Calculated properties

According to DFT-r2SCAN, the (100) surface of ZnBe3Te4 (space group P-43m) (ending in half a plane of Be over 2 Te) has a theoretical band gap energy at the crystal face of 1.99 eV.
At the DFT-r2SCAN level, the (100) surface of cubic BAs (space group F-43m) (ending in half a plane of As over B) shows a theoretical band gap energy at the crystal face of 0.00 eV.
At the DFT-r2SCAN level, the (110) Rb2In3 surface (space group I4/mmm) (outermost layer a half-occupied layer of Rb, subsurface In) shows a theoretical band gap energy at the crystal face of 0.12 eV.
At the DFT-r2SCAN level, the (001) facet of NaCuF3 (sodium trifluorocuprate) (space group P21/c) (outermost layer Na, subsurface F) shows a theoretical band gap energy at the crystal face of 0.98 eV.
According to DFT-r2SCAN, the (101) ErZnAsO surface (space group P4/nmm) (outermost layer As, subsurface ZnO) (remark: 4f levels left out) has a theoretical band gap energy at the crystal face of 1.21 eV.
According to DFT-r2SCAN, the (0001) 6H-Ba3YRu2O9 surface (outermost layer a half-occupied layer of Y, subsurface 3 O) has a theoretical band gap energy at the crystal face of 0.51 eV.
At the DFT-r2SCAN level, the (110) chalcopyrite zinc silicon diarsenide surface (outermost layer ZnSiAs2, subsurface ZnSiAs2) shows a theoretical band gap energy at the crystal face of 0.68 eV.
At the DFT-r2SCAN level, the (110) surface of Sr2Ta2O7 (space group Cmcm) (ending in half a plane of O over Ta, 2 O, Ta, 2 O and Sr) shows a theoretical band gap energy at the crystal face of 3.48 eV.